First-principles data

tetragonal Mn2Sb [P4/nmm] by r2SCAN -> cell volume V (Z = 2) 113.6 Å³
Fe(OH)2F [Cc] by r2SCAN -> cell volume V 214.3 Å³, number of formula units Z 4
ZrPtS2Se2 [Pm] by rev-vdW-DF2 -> cell volume V 130.8 Å³, number of formula units Z 1
Mg2CuAl [P4mm] by MACE-MPA-0 (machine-learned potential) -> cell volume V (Z = 1) 70.25 Å³
TaSi2CGe2 [P3m1] by PET-OMAD-S (machine-learned potential) -> cell volume V 97.94 Å³, number of formula units Z 1
YCoGa5 [P4/mmm] by r2SCAN -> cell volume V 118.5 Å³, number of atoms in the cell 7, volume per atom 16.93 Å³
La3Te2S [C2/m] by PBEsol -> cell volume V 356.4 Å³, number of formula units Z 2
La2W4Pb3SiC2 [I4mm] by r2SCAN -> cell volume V (Z = 2) 471.7 Å³